Calculated properties

Calculations on LiCo$_2$Si (Fm$\bar{3}$m, cubic) (on the lattice of MnCo2Si) with PBEsol+DMFT yield a largest lasting moment of a d shell in the paramagnet of 0.148 μB, a largest instantaneous moment of a d shell of 1.377 μB and a mass enhancement of the quasiparticles of 1.471.

Calculations on Au$_2$CrO$_2$ (P$\bar{3}$m1, trigonal) (+0.5% biaxial strain in the (0001) plane) with PBEsol+DMFT yield a largest lasting moment of a d shell in the paramagnet of 2.844 μB and a largest instantaneous moment of a d shell of 3.016 μB.

With PBEsol+DMFT, we obtain for HfZr$_2$Ti$_5$N$_8$ (R3m, rhombohedral) a largest lasting moment of a d shell in the paramagnet of 0.104 μB and a largest instantaneous moment of a d shell of 1.436 μB.

With PBEsol+DMFT, we obtain for a slab model of the (10$\bar{1}$1) surface of BaFe$_2$H$_6$ (about 9 Å thick (on the ordered crystal's own axes), with Cl for the outermost H) (remark: doubtful: the cells may differ in a second way, such as a distortion that only some of them made, so their differences needn't come from the stated change) a largest lasting moment of a d shell in the paramagnet of 2.468 μB and a largest instantaneous moment of a d shell of 2.640 μB.